DFT results

DFT (r2SCAN) predicts that ZnGa2S4 [I-42m] has a formation energy per atom of -0.88 eV per atom.